| Compound | Space group | Method | Volume of the conventional unit cell [Å³] | Number of atoms in the cell |
|---|---|---|---|---|
| zinc-blende CdSe | F-43m | MACE-MPA-0+D3(BJ) (machine-learned potential) | 231.5 | 8 |